Calculated properties

Compound; Space group; Functional; Result
orthorhombic Sn3CO8; Cmmm; SevenNet-l3i5 (machine-learned potential); "unit cell volume 276.4 Å³; number of formula units Z 2"
cubic PtBe; P213; r²SCAN; unit cell volume (8 atoms) 94.56 Å³
FePt5; Cmmm; r²SCAN; "unit cell volume 178.8 Å³; number of formula units Z 2"
tetragonal La2Ni2In; P4/mbm; PBEsol; "unit cell volume 215.4 Å³; number of formula units Z 2; volume per atom 21.54 Å³"
monoclinic MgAl2HfN4; P2/m; PET-OMAD-S (machine-learned potential); "unit cell volume 77.09 Å³; number of formula units Z 1; volume per atom 9.636 Å³"
4H-SnS2; -; PBE+D3(BJ); "unit cell volume 135.4 Å³; number of formula units Z 2"
monoclinic TaNb3AsP3; Cm; PET-OMat-S (machine-learned potential); "unit cell volume 264.5 Å³; number of formula units Z 2"
monoclinic WMo3Te3S2Se3; Pm; r2SCAN+rVV10; "unit cell volume (12 atoms) 263.3 Å³; volume per atom 21.95 Å³"
monoclinic Ba2CuAg3O4; C2/m; CHGNet 0.3.0 (machine-learned potential); unit cell volume (Z = 2) 379.9 Å³
monoclinic MgBeSi2N4; Pc; r2SCAN+rVV10; "unit cell volume 150.7 Å³; number of formula units Z 2"
tetragonal Sc3AlN4; I4/mmm; r²SCAN; "unit cell volume 171.3 Å³; number of formula units Z 2"
trigonal Nb2Mo2CN3; P3m1; r²SCAN; unit cell volume (8 atoms) 85.03 Å³
HoPdGa2; Cmcm; r²SCAN; "unit cell volume 288.6 Å³; number of formula units Z 4"
CdHg4Te5; I-4m2; vdW-DF-cx; "unit cell volume 703.9 Å³; number of atoms in the cell 20"
rhombohedral HfZr; R-3m; PBEsol; unit cell volume (hexagonal axes, 6 atoms) 131.0 Å³
SiGe; Imm2; PET-OMat-S (machine-learned potential); "unit cell volume 263.3 Å³; number of formula units Z 6; volume per atom 21.95 Å³"
Mg2NbGeO6; R3; PBE; unit cell volume (hexagonal axes, 30 atoms) 334.2 Å³
ZnHg3S4; Amm2; PET-OMAD-S (machine-learned potential); "unit cell volume 397.9 Å³; number of atoms in the cell 16"
triclinic PdSc15O16(SeO3)8; P1; r²SCAN; unit cell volume (64 atoms) 859.5 Å³
K2NiF4-type Ba2ZrO4; -; r2SCANh; "unit cell volume 235.8 Å³; number of atoms in the cell 14; volume per atom 16.84 Å³"
trigonal SrBeAsH; P3m1; PET-OMAD-S (machine-learned potential); "unit cell volume 63.17 Å³; number of atoms in the cell 4"
trigonal Sr2CdIn3; P3m1; r2SCAN+rVV10; "unit cell volume (6 atoms) 175.3 Å³; volume per atom 29.22 Å³"
cubic Ca6HfSe2S6; Fm-3m; r²SCAN; "unit cell volume 1505 Å³; number of formula units Z 4"
InGaP2S8; P222; r2SCAN+rVV10; unit cell volume (12 atoms) 323.5 Å³